Calculated properties

r2SCAN meta-GGA run on Ta4 V9 (R-3m) (remark: the magnetic order is undecided) finished: net moment = 1.00 μB/formula unit
HSEsol run on Ca1 Se4 Y2 (C2/m) finished: net moment = 0.00 μB/formula unit
r2SCAN+rVV10 run on Ba4Sr12LaAsS16 (P-1) finished: net moment = 0.00 μB/formula unit
r2SCAN meta-GGA run on CrMnIrSi (F-43m) (remark: doubtful) finished: net moment = 2.0 μB/formula unit
r2SCAN meta-GGA run on Ce1 Cu1 Sb1 (P63/mmc) finished: net moment = 1.0 μB/formula unit
r2SCAN+rVV10 run on Cs2TiF6 (P-3m1) finished: net moment = 0.00 μB/formula unit
r2SCAN+rVV10 run on As2 Li4 Zn1 (Pmn21) finished: net moment = 0.00 μB/formula unit
r2SCANh run on In1 Li1 O8 W2 (P2) finished: net moment = 0.00 μB/formula unit
MS2 run on Ni1 O6 Ta2 (P42/mnm) (remark: in its own antiferromagnetic order) finished: net moment = 0.00 μB/formula unit
r2SCAN meta-GGA run on Bi8Ge3O18 (Cc) finished: net moment = 0.00 μB/formula unit
DFT-LDA run on VO2 (Fm-3m) (remark: another spin order may be lower) finished: net moment = 1.00 μB/formula unit
r2SCAN meta-GGA run on antiperovskite Sc3AlC (Pm-3m) finished: net moment = 0.00 μB/formula unit